* Al2BiSb (I-42d): r2SCAN+rVV10 Pugh ratio (K/G) 1.78, longitudinal sound velocity 4.16 km/s, transverse sound velocity 2.36 km/s, mean acoustic wave velocity 2.62 km/s, θD 250 K, κL,min 0.51 W/mK
* Mg6RhIn (R-3m): r2SCAN meta-GGA (remark: metallic, and in good metals electrons carry most of the heat) Pugh ratio (K/G) 3.27, longitudinal sound velocity 4.60 km/s, transverse sound velocity 2.14 km/s, mean acoustic wave velocity 2.41 km/s, θD 268 K, κL,min 0.69 W/mK